{"compound": "ZnGa2S4", "space_group": "P-42m", "system": "Mg on Ga's site", "method": "r2SCAN with HSE06 band edges", "remark": "further charges may be stable", "emission width at 300 K (electron capture at charge 0) [eV]": 0.41}